Task: estimate the rev-vdW-DF2 result for double perovskite barium nickel tungstate.
Answer: conventional cell volume 524.8 Å³ and number of formula units Z 4

Task: estimate the r²SCAN result for the Hf-Fe-Zn compound HfFeZn2 (R3m, no. 160).
Answer: conventional cell volume (hexagonal axes) 2725 Å³ and number of formula units Z 45

Q: What does r²SCAN give for the Hf-Ti-Ga compound HfTi2Ga (Pmmm, no. 47)?
A: The volume of the conventional unit cell (Z = 1) is 70.14 Å³.

Q: What does r²SCAN give for Ta2V3Os2Si (tantalum vanadium osmium silicide) (Pm, no. 6)?
A: The cell volume V is 116.6 Å³ and the number of formula units Z is 1.

Q: What does PBEsol give for BaPt3As (barium platinum arsenide) (Cmcm, no. 63)?
A: The unit cell volume is 396.7 Å³ and the number of formula units Z is 4.

Task: estimate the r2SCAN+rVV10 result for YAg3P2S8 (C2/c).
Answer: conventional cell volume 1216 Å³, number of atoms in the cell 56 and volume per atom 21.71 Å³

Task: estimate the HSE06 result for ABW-type CsAlSiO4.
Answer: unit cell volume (Z = 4) 464.0 Å³ and volume per atom 16.57 Å³

Task: estimate the PET-MAD-S 1.6 (machine-learned potential) result for the Nb-Ru-Ir compound NbRuIr2 (P4/mmm, no. 123).
Answer: unit cell volume 58.95 Å³, number of formula units Z 1 and volume per atom 14.74 Å³

Task: estimate the r²SCAN result for the Ti-Pd-Sn compound Ti6PdSn (P3, no. 143).
Answer: cell volume V 405.8 Å³, number of atoms in the cell 24 and volume per atom 16.91 Å³

Q: What does MACE-MPA-0 (machine-learned potential) give for CsCl-type PdCu?
A: The unit cell volume is 27.63 Å³ and the number of atoms in the cell is 2.

Q: What does PET-OMat-S (machine-learned potential) give for the Li-Ta-Ru-Pb compound LiTaRuPb (F-43m, no. 216)?
A: The unit cell volume (16 atoms) is 264.9 Å³.

Task: estimate the r²SCAN result for Rb2Te3 (rubidium telluride) (Pmmn, no. 59).
Answer: unit-cell volume (10 atoms) 408.2 Å³

Task: estimate the r²SCAN result for SrGaO (strontium gallium oxide) (P21/m, no. 11).
Answer: cell volume V 1370 Å³, number of atoms in the cell 78 and volume per atom 17.57 Å³

Q: What does r²SCAN give for SrCoOSe (P63mc)?
A: The unit cell volume (Z = 2) is 160.2 Å³ and the volume per atom is 20.02 Å³.

Q: What does HSE06 give for CaLaFe4Ge4 (calcium lanthanum iron germanide) (P4/mmm, no. 123) (remark: doubtful: the cell isn't fully relaxed)?
A: The cell volume V (10 atoms) is 191.2 Å³.

Task: estimate the r²SCAN result for Sc8Zr4Co2RuSnSi2 (Immm, no. 71).
Answer: cell volume V (36 atoms) 729.0 Å³ and volume per atom 20.25 Å³

Q: What does r²SCAN give for Ce2VWN6 (cerium vanadium tungsten nitride) (P21/c, no. 14)?
A: The conventional cell volume is 233.0 Å³ and the number of formula units Z is 2.

Task: estimate the rVV10 result for NbTiPtSe6 (niobium titanium platinum selenide) (P3m1, no. 156).
Answer: cell volume (Z = 1) 205.0 Å³

Task: estimate the MACE-MPA-0 (machine-learned potential) result for the Rb-Bi compound RbBi2 (Fd-3m, no. 227).
Answer: cell volume (24 atoms) 915.0 Å³ and volume per atom 38.12 Å³

Q: What does PBEsol give for V2MoO8 (Cmm2)?
A: The unit-cell volume (22 atoms) is 282.4 Å³.

Task: estimate the r²SCAN result for MgTe (I4/m).
Answer: cell volume V (16 atoms) 503.6 Å³

Q: What does MACE-MPA-0 (machine-learned potential) give for HfBi2Sb (hafnium bismuth antimonide) (Cmc21, no. 36)?
A: The conventional cell volume is 427.7 Å³ and the number of atoms in the cell is 16.

Task: estimate the r²SCAN result for the Sc-Mg-Ga compound Sc4Mg3Ga (P4/mmm, no. 123).
Answer: unit-cell volume 175.9 Å³, number of atoms in the cell 8 and volume per atom 21.99 Å³

Q: What does HSE06 give for the Eu-Mg-Al compound EuMgAl3 (F222, no. 22)?
A: The unit-cell volume is 458.3 Å³, the number of formula units Z is 4 and the volume per atom is 22.92 Å³.

Task: estimate the r²SCAN result for CaCdSn2O6 (calcium cadmium tin oxide) (Imm2, no. 44).
Answer: unit cell volume 247.9 Å³ and number of atoms in the cell 20

Q: What does PET-OMAD-S (machine-learned potential) give for ordered Sn0.5Ge0.25Si0.25 (R3m, no. 160)?
A: The unit cell volume (hexagonal axes, 12 atoms) is 331.8 Å³ and the volume per atom is 27.65 Å³.

Task: estimate the r2SCAN+rVV10 result for Mg3AgSb3 (magnesium silver antimonide) (R-3m, no. 166).
Answer: cell volume (hexagonal axes) 3150 Å³ and number of atoms in the cell 126

Q: What does HSE06 give for Mg3NiO4 (Pm-3m)?
A: The conventional cell volume is 73.52 Å³, the number of atoms in the cell is 8 and the volume per atom is 9.190 Å³.

Q: What does r2SCAN+rVV10 give for MoTe (P63/m)?
A: The volume of the conventional unit cell is 326.2 Å³ and the number of atoms in the cell is 12.

Q: What does r²SCAN give for Cs2SO3 (P-3m1, no. 164)?
A: The unit cell volume (Z = 2) is 283.0 Å³ and the volume per atom is 23.59 Å³.

Task: estimate the PET-OMAD-S+D3(BJ) (machine-learned potential) result for ScSbSe3 (R3m, no. 160).
Answer: unit cell volume (hexagonal axes, Z = 3) 349.6 Å³

Task: estimate the r²SCAN result for TaWSi4 (tantalum tungsten silicide) (F222, no. 22).
Answer: conventional cell volume (72 atoms) 999.4 Å³